Crystal & Symmetry & Case & Method & Volume [Å3/atom] \\
\hline
PaY2PO4 & R-3m, rhombohedral & - & r2SCAN & 15 \\
ordered CdS0.5Te0.5 & P3m1, trigonal & (0001) in-plane biaxial strain of +2% & PBEsol & 30 \\